compound & symmetry & method & result \\
\hline
SrNi2AsN & Cmcm & DFT-r2SCAN & EFG V_zz (Sr) -5.73 ×10²¹ V/m²; Sr-site field-gradient asymmetry parameter 0.77; size of the Sr NMR quadrupolar coupling C_Q 42.3 MHz; highest NQR transition frequency for Sr 6.70 MHz; EFG V_zz (Ni) -2.37 ×10²¹ V/m²; Ni-site field-gradient asymmetry parameter 0.70 \\
Ti3V2Ga3 & P6_3/mcm, #193 & DFT-r2SCAN & EFG V_zz (Ti) -2.97 ×10²¹ V/m²; Ti-site field-gradient asymmetry parameter 0.36; size of the Ti NMR quadrupolar coupling C_Q 17.7 MHz; highest NQR transition frequency for Ti 3.75 MHz; EFG V_zz (V) -4.14 ×10²¹ V/m²; V-site field-gradient asymmetry parameter 0.03 \\